DFT results

r2SCAN+D3(BJ) predicts that a 2D sheet of WMoS3Te [#6] (2 layers) has a cleaving energy of 0.50 J/m².
DFT-r2SCAN predicts that PbTiSe3 [#99] has an average volume per atom of 28.5 Å^3/atom.
HSE06+D3 predicts that UO2I2 [#65] has a calculated min. direct gap of 2.23 eV, a calculated band gap in the presence of spin-orbit coupling of 1.83 eV, a calculated density of 5.88 g cm⁻³ and an energy relative to competing phases of 152 meV/atom.
DFT-r2SCAN gives CuCr2O4(SO4)2 [P-1] a formation enthalpy of -1.50 eV atom⁻¹.